In$_{5}$Sn$_{7}$ [No. 107] by vdW-DF -> unit cell volume (Z = 2) 835.0 Å³